Within DFT-r2SCAN, Sr$_2$Au$_3$Ge (#25) is found to have a nearest neighbours (Au–Ge) of 2.55 Å, a nearest neighbours (Au–Au) of 2.79 Å and a nearest neighbours (Sr–Au) of 3.25 Å.
Within r²SCAN+rVV10, K$_3$Y$_3$PuSe$_8$ (#166) is found to have a nearest neighbours (Pu–Se) of 2.84 Å, a nearest neighbours (Y–Se) of 2.86 Å and a nearest neighbours (K–Se) of 3.27 Å.
BaNi$_2$In (#51) was studied in DFT-r2SCAN, where its nearest neighbours (Ni–Ni) equals 2.51 Å, its nearest neighbours (Ni–In) equals 2.58 Å and its nearest neighbours (Ba–Ni) equals 2.93 Å.
CaAu$_2$Zn$_2$Ga (#164) was studied in DFT-r2SCAN, where its nearest neighbours (Au–Zn) equals 2.55 Å, its nearest neighbours (Zn–Ga) equals 2.90 Å and its nearest neighbours (Ca–Au) equals 3.21 Å.
Within DFT-r2SCAN, TmNi2P2 (I4/mmm) is found to have a nearest neighbours (Ni–P) of 2.25 Å and a nearest neighbours (Tm–P) of 2.94 Å.
LaBiCu$_2$O$_2$S$_2$ (#99) was studied in DFT-r2SCAN, where its nearest neighbours (Bi–O) equals 2.28 Å, its nearest neighbours (Cu–S) equals 2.34 Å and its nearest neighbours (La–O) equals 2.40 Å.
Ba2VS4 (I4/mmm) was studied in DFT-r2SCAN, where its nearest neighbours (V–S) equals 2.32 Å and its nearest neighbours (Ba–S) equals 3.13 Å.
Within DFT-r2SCAN, AgRuTeO$_6$ (#163) is found to have a nearest neighbours (Te–O) of 1.95 Å, a nearest neighbours (Ru–O) of 1.96 Å and a nearest neighbours (Ag–O) of 2.41 Å.
Sr2CaBiO6 (C2/m) was studied in DFT-r2SCAN, where its nearest neighbours (Bi–O) equals 2.08 Å, its nearest neighbours (Ca–O) equals 2.28 Å and its nearest neighbours (Sr–O) equals 2.49 Å.
Within DFT-r2SCAN, PtZnSn (Pnma) is found to have a nearest neighbours (Pt–Zn) of 2.58 Å and a nearest neighbours (Pt–Sn) of 2.64 Å.
Sr$_2$InUS$_6$ (#146) was studied in r²SCAN+rVV10, where its nearest neighbours (In–S) equals 2.57 Å, its nearest neighbours (U–S) equals 2.59 Å and its nearest neighbours (Sr–S) equals 2.96 Å.
ScMg$_2$Au$_3$ (#164) was studied in DFT-r2SCAN, where its nearest neighbours (Mg–Au) equals 2.83 Å and its nearest neighbours (Sc–Au) equals 2.85 Å.
Within DFT-r2SCAN, La2YMgC (P4/mmm) is found to have a nearest neighbours (Y–C) of 2.46 Å, a nearest neighbours (La–C) of 2.68 Å and a nearest neighbours (La–Mg) of 3.64 Å.
WFe$_3$Ir$_4$ (#12) was studied in DFT-r2SCAN, where its nearest neighbours (Fe–Ir) equals 2.63 Å and its nearest neighbours (W–Ir) equals 2.65 Å.
BaYFeO$_4$ (#62) was studied in r²SCAN+U, where its nearest neighbours (Fe–O) equals 1.86 Å, its nearest neighbours (Y–O) equals 2.24 Å and its nearest neighbours (Ba–O) equals 2.71 Å.
Within DFT-r2SCAN, NiRh$_{18}$Zn$_{10}$B$_8$ (#127) is found to have a nearest neighbours (Rh–B) of 2.10 Å, a nearest neighbours (Zn–Zn) of 2.52 Å, a nearest neighbours (Ni–Rh) of 2.55 Å, a nearest neighbours (Rh–Zn) of 2.57 Å and a nearest neighbours (Zn–B) of 2.58 Å.
HoCo4B4 (P42/nmc) was studied in DFT-r2SCAN, where its nearest neighbours (B–B) equals 1.75 Å, its nearest neighbours (Co–B) equals 2.03 Å and its nearest neighbours (Ho–Co) equals 2.80 Å.
Within r²SCAN+rVV10, CaY2Te3 (Immm) is found to have a nearest neighbours (Y–Te) of 3.07 Å and a nearest neighbours (Ca–Te) of 3.09 Å.
Within DFT-r2SCAN, SrZrNbIr$_2$ (#119) is found to have a nearest neighbours (Ir–Ir) of 2.64 Å, a nearest neighbours (Nb–Ir) of 2.65 Å, a nearest neighbours (Zr–Ir) of 2.65 Å and a nearest neighbours (Sr–Ir) of 3.47 Å.
Zr$_5$NiAs$_3$ (#193) was studied in DFT-r2SCAN, where its nearest neighbours (Zr–Ni) equals 2.59 Å, its nearest neighbours (Zr–Zr) equals 2.79 Å and its nearest neighbours (Zr–As) equals 2.80 Å.
Ni$_4$Fe$_4$PdS$_8$ (#216) was studied in DFT-r2SCAN, where its nearest neighbours (Ni–S) equals 2.18 Å, its nearest neighbours (Fe–S) equals 2.24 Å and its nearest neighbours (Pd–S) equals 2.54 Å.
Nb$_6$FeGa$_2$ (#189) was studied in DFT-r2SCAN, where its nearest neighbours (Nb–Fe) equals 2.47 Å and its nearest neighbours (Nb–Ga) equals 2.74 Å.
HfZr$_4$N$_5$ (#87) was studied in DFT-r2SCAN, where its nearest neighbours (Hf–N) equals 2.25 Å and its nearest neighbours (Zr–N) equals 2.28 Å.
C$_8$H$_8$O$_4$F$_2$ (#2) was studied in r²SCAN+rVV10, where its nearest neighbours (C–H) equals 1.08 Å, its nearest neighbours (C–O) equals 1.21 Å, its nearest neighbours (C–C) equals 1.34 Å and its nearest neighbours (C–F) equals 1.34 Å.
Cs$_2$HgMoCl$_6$ (#166) was studied in r²SCAN+U+rVV10, where its nearest neighbours (Mo–Cl) equals 2.47 Å, its nearest neighbours (Hg–Cl) equals 2.81 Å and its nearest neighbours (Cs–Cl) equals 3.68 Å.
AlRhSe$_3$ (#62) was studied in DFT-r2SCAN, where its nearest neighbours (Al–Se) equals 2.36 Å and its nearest neighbours (Rh–Se) equals 2.50 Å.
CaLaAlO4 (I4mm) was studied in DFT-r2SCAN, where its nearest neighbours (Al–O) equals 1.86 Å, its nearest neighbours (Ca–O) equals 2.34 Å and its nearest neighbours (La–O) equals 2.37 Å.
Within r²SCAN+rVV10, RbMnNpS$_4$ (#11) is found to have a nearest neighbours (Mn–S) of 2.22 Å, a nearest neighbours (Np–S) of 2.72 Å and a nearest neighbours (Rb–S) of 3.26 Å.
Y$_3$Pd$_5$Cu$_2$ (#127) was studied in DFT-r2SCAN, where its nearest neighbours (Pd–Cu) equals 2.53 Å, its nearest neighbours (Y–Cu) equals 2.82 Å and its nearest neighbours (Y–Pd) equals 2.92 Å.
Mn$_2$Ni$_2$GeSi (#26) was studied in DFT-r2SCAN, where its nearest neighbours (Ni–Si) equals 2.24 Å, its nearest neighbours (Ni–Ge) equals 2.33 Å and its nearest neighbours (Mn–Si) equals 2.49 Å.
C$_5$H$_5$CuIN$_3$O (#15) was studied in r²SCAN+rVV10, where its nearest neighbours (N–H) equals 1.02 Å, its nearest neighbours (C–H) equals 1.08 Å, its nearest neighbours (C–O) equals 1.24 Å, its nearest neighbours (C–N) equals 1.33 Å, its nearest neighbours (Cu–N) equals 2.00 Å and its nearest neighbours (Cu–I) equals 2.60 Å.
Within DFT-r2SCAN, Co$_7$NiSi$_{16}$ (#225) is found to have a nearest neighbours (Co–Si) of 2.30 Å and a nearest neighbours (Ni–Si) of 2.33 Å.